DFT results

- NbHf₂Se₂Te₄ (P3m1): rVV10 calculated energy band gap 0.00 eV
- Li2Hf(OH)6 (R-3): HSE06 calculated energy band gap 7.28 eV
- Mg2ZnCdPt2O8 (Imm2): HSE06 calculated energy band gap 2.71 eV
- La₂LuSn₂ (Immm): r2SCAN calculated energy band gap 0.00 eV